Computed values

Ca2Mg(BO3)2 (C2/m) was studied in AFQMC on cohesion (with the RPA's size correction), where its cohesive energy from auxiliary-field quantum Monte Carlo equals 6.166 eV per atom and its proportion of the cohesion energy arising from correlation effects equals 28 %.